| crystal | symmetry | functional | wire-grid extinction ratio at 193 nm [dB] | wire-grid transmittance at 193 nm [%] |
|---|---|---|---|---|
| Heusler Co₂FeGe | Fm3̄m, No. 225 | Meep, on r2SCAN | 26.8 | 29 |